Simulation summary

formula; space group; functional; remark; magnetic moment [μB/formula unit]
TiNbO4; I-4m2; PBEsol; -; 0.54
Ti3MoCo8; P-4m2; PBEsol; another spin order may be lower; 2.63
tetragonal Gd2O3; P-4m2; WC; another spin order may be lower; 14.0
tetragonal MoRe3Al2; P4mm; r2SCAN; -; 0.00
GdTaO4; P2/c; PBEsol; other calculations of this phase find no net moment; 7.00
BaAuSb; P63/mmc; r2SCAN; -; 0.00
monoclinic ScZrCoSi2; C2/m; r2SCAN; the magnetic order is undecided; 0.51
tetragonal MnCoGa; I4mm; OFR2; -; 4.80
orthorhombic Mg2Ni2Si; Immm; r2SCAN; -; 0.00
CdCuGe2O6; R3; LDA; another spin order may be lower; 1.00
orthorhombic LiGaH4; Imma; r2SCAN; -; 0.00
B1 AgBr; -; rev-vdW-DF2; -; 0.00
tetragonal SrCuSF; P4/nmm; HSEsol; -; 0.00
orthorhombic La3NTe3; Pnma; r2SCAN+rVV10; -; 0.00
orthorhombic FeNiO2; Imma; LDA; another spin order may be lower; 5.69
SrCa3Sb4S8F4; P1; r2SCAN; -; 0.00